Computed values

ScMgSi in P-62m, no. 189 was studied in r2SCAN meta-GGA, where its mass density equals 2.81 g/cm³, its signed distance to the hull of all other phases (positive above) equals 113 meV atom⁻¹, its crystal binding energy relative to isolated atoms equals 3.94 eV/atom and its DOS at the Fermi level equals 0.48 per eV per atom.